Simulation summary

Formula; Symmetry; Method; Net magnetic moment [μB per formula unit]
La4GeSiN; Cmcm, orthorhombic; r2SCAN; 0.34